{"compound": "zinc titanium niobium oxide ZnTiNb2O8", "space_group": "#115", "method": "r²SCAN", "magnetic moment per formula unit [μB]": 0.00}
{"compound": "Pb4Os4O13", "space_group": "F-43m", "method": "r²SCAN", "total spin moment [μB/formula unit]": 0.00}
{"compound": "intermetallic NiZn2Al", "space_group": "#6", "method": "r²SCAN", "net magnetic moment [μB per formula unit]": 0.00}
{"compound": "manganese aluminum phosphide Mn2AlP2", "space_group": "#65", "method": "GGA-PBE", "remark": "another spin order may be lower", "net moment [μB per formula unit]": 3.77}
{"compound": "scandium titanium oxide Sc2Ti2O7", "space_group": "#227", "method": "r²SCAN", "net magnetic moment [μB per formula unit]": 0.00}
{"compound": "cubic Laves phase NdIr2", "method": "r²SCAN", "remark": "4f moments left out", "total spin moment per formula unit [μB]": 0.00}
{"compound": "chromium ruthenium telluride CrRuTe3", "space_group": "#31", "method": "r2SCAN+rVV10", "remark": "the magnetic order is undecided", "magnetic moment [μB per formula unit]": 3.88}
{"compound": "Zn2Sb2O7", "space_group": "#227", "method": "r²SCAN", "net moment per formula unit [μB]": 0.00}